r2SCAN meta-GGA run on orthorhombic barium zinc fluoride (Cmc21) finished: ω_max = 499 1/cm, highest zone-centre LO frequency = 499 1/cm, mean vibrational frequency = 216 1/cm, Debye temperature θD from the average phonon frequency = 415 K, widest phononic band gap = 0 1/cm, zero-point energy = 40.2 meV per atom
r2SCAN meta-GGA run on tetragonal Cu2HgO4 (I41/amd) finished: ω_max = 680 1/cm, highest zone-centre LO frequency = 672 1/cm, mean vibrational frequency = 343 1/cm, Debye temperature θD from the average phonon frequency = 659 K, widest phononic band gap = 23 1/cm, zero-point energy = 63.9 meV per atom
r2SCAN meta-GGA run on Bi2WO6 (Pca21) finished: ω_max = 985 1/cm, mean vibrational frequency = 325 1/cm, Debye temperature θD from the average phonon frequency = 623 K, widest phononic band gap = 9 1/cm, zero-point energy = 60.4 meV per atom, cv at 298 K = 0.254 J/(g K)
r2SCAN meta-GGA run on monoclinic NaTl3Cu4Te2O12 (C2/m) finished: ω_max = 705 1/cm, highest zone-centre LO frequency = 705 1/cm, mean vibrational frequency = 305 1/cm, Debye temperature θD from the average phonon frequency = 585 K, widest phononic band gap = 60 1/cm, zero-point energy = 56.7 meV per atom
r2SCAN meta-GGA run on orthorhombic SrZn2 (Imma) finished: ω_max = 157 1/cm, mean vibrational frequency = 104 1/cm, Debye temperature θD from the average phonon frequency = 200 K, widest phononic band gap = 0 1/cm, zero-point energy = 19.4 meV per atom, cv at 298 K = 0.335 J/(g K)
r²SCAN+U run on O3-sodium chromite (R-3m) finished: ω_max = 657 1/cm, mean vibrational frequency = 372 1/cm, Debye temperature θD from the average phonon frequency = 713 K, widest phononic band gap = 30 1/cm, zero-point energy = 69.1 meV per atom, cv at 298 K = 0.708 J/(g K)
r²SCAN+rVV10 run on orthorhombic Hg2CdSe2S (Cmc21) (remark: may be too low, without LO-TO splitting) finished: ω_max = 280 1/cm
r2SCAN meta-GGA run on orthorhombic MnBAsO (Pmc21) (remark: has imaginary modes; may be too low, without LO-TO splitting) finished: ω_max = 1179 1/cm
r2SCAN meta-GGA run on triclinic SrCu(SO4)2 (P-1) finished: ω_max = 1228 1/cm, highest zone-centre LO frequency = 1226 1/cm, mean vibrational frequency = 478 1/cm, Debye temperature θD from the average phonon frequency = 917 K, widest phononic band gap = 316 1/cm, zero-point energy = 88.9 meV per atom
r²SCAN+rVV10 run on monoclinic InSeS (P21/c) finished: ω_max = 345 1/cm, mean vibrational frequency = 164 1/cm, Debye temperature θD from the average phonon frequency = 315 K, widest phononic band gap = 18 1/cm, zero-point energy = 30.5 meV per atom, cv at 298 K = 0.310 J/(g K)
r2SCAN meta-GGA run on orthorhombic Sc3CoC4 (Immm) finished: ω_max = 1065 1/cm, mean vibrational frequency = 419 1/cm, Debye temperature θD from the average phonon frequency = 804 K, widest phononic band gap = 283 1/cm, zero-point energy = 77.9 meV per atom, cv at 298 K = 0.591 J/(g K)
r²SCAN+rVV10 run on orthorhombic K2AuP (Cmcm) finished: ω_max = 328 1/cm, mean vibrational frequency = 131 1/cm, Debye temperature θD from the average phonon frequency = 251 K, widest phononic band gap = 29 1/cm, zero-point energy = 24.3 meV per atom, cv at 298 K = 0.312 J/(g K)
r²SCAN+rVV10 run on Bi2In2Te5 (P-3m1) finished: ω_max = 149 1/cm, mean vibrational frequency = 82 1/cm, Debye temperature θD from the average phonon frequency = 158 K, widest phononic band gap = 0 1/cm, zero-point energy = 15.3 meV per atom, cv at 298 K = 0.172 J/(g K)
r2SCAN meta-GGA run on orthorhombic BaRh2Ge4S6 (Pbca) finished: ω_max = 414 1/cm, mean vibrational frequency = 216 1/cm, Debye temperature θD from the average phonon frequency = 413 K, widest phononic band gap = 24 1/cm, zero-point energy = 40.1 meV per atom, cv at 298 K = 0.354 J/(g K)
r²SCAN+U run on orthorhombic Sr4Mn3O10 (Cmce) finished: ω_max = 840 1/cm, mean vibrational frequency = 336 1/cm, Debye temperature θD from the average phonon frequency = 645 K, widest phononic band gap = 0 1/cm, zero-point energy = 62.5 meV per atom, cv at 298 K = 0.492 J/(g K)
r2SCAN meta-GGA run on tetragonal Cu2FeGeS4 (I-42m) finished: ω_max = 381 1/cm, highest zone-centre LO frequency = 371 1/cm, mean vibrational frequency = 214 1/cm, Debye temperature θD from the average phonon frequency = 411 K, widest phononic band gap = 66 1/cm, zero-point energy = 39.8 meV per atom
r²SCAN+rVV10 run on orthorhombic Ba2CdS3 (Pnma) finished: ω_max = 303 1/cm, highest zone-centre LO frequency = 303 1/cm, mean vibrational frequency = 149 1/cm, Debye temperature θD from the average phonon frequency = 285 K, widest phononic band gap = 0 1/cm, zero-point energy = 27.7 meV per atom
r2SCAN meta-GGA run on tetragonal ordered Ba0.5Sr0.5AgTeF (P4mm) finished: ω_max = 326 1/cm, highest zone-centre LO frequency = 326 1/cm, mean vibrational frequency = 120 1/cm, Debye temperature θD from the average phonon frequency = 231 K, widest phononic band gap = 17 1/cm, zero-point energy = 22.4 meV per atom
r²SCAN+U+rVV10 run on Cs3Ti2Br9 (Cmc21) finished: ω_max = 299 1/cm, highest zone-centre LO frequency = 297 1/cm, mean vibrational frequency = 105 1/cm, Debye temperature θD from the average phonon frequency = 201 K, widest phononic band gap = 29 1/cm, zero-point energy = 19.5 meV per atom
r²SCAN+rVV10 run on monoclinic AgMgInSe3 (Cm) finished: ω_max = 322 1/cm, highest zone-centre LO frequency = 322 1/cm, mean vibrational frequency = 146 1/cm, Debye temperature θD from the average phonon frequency = 279 K, widest phononic band gap = 25 1/cm, zero-point energy = 27.1 meV per atom
r2SCAN meta-GGA run on cubic LiPdAl2 (Fm-3m) finished: ω_max = 467 1/cm, mean vibrational frequency = 260 1/cm, Debye temperature θD from the average phonon frequency = 499 K, widest phononic band gap = 130 1/cm, zero-point energy = 48.3 meV per atom, cv at 298 K = 0.514 J/(g K)
r²SCAN+U run on MgFe2SnO6 (R3) finished: ω_max = 679 1/cm, highest zone-centre LO frequency = 666 1/cm, mean vibrational frequency = 372 1/cm, Debye temperature θD from the average phonon frequency = 714 K, widest phononic band gap = 9 1/cm, zero-point energy = 69.2 meV per atom
r2SCAN meta-GGA run on monoclinic YPd2F8 (C2/m) (remark: has imaginary modes; may be too low, without LO-TO splitting) finished: ω_max = 619 1/cm
r2SCAN meta-GGA run on monoclinic Fe2Al9 (P21/c) finished: ω_max = 451 1/cm, mean vibrational frequency = 247 1/cm, Debye temperature θD from the average phonon frequency = 474 K, widest phononic band gap = 23 1/cm, zero-point energy = 46.0 meV per atom, cv at 298 K = 0.680 J/(g K)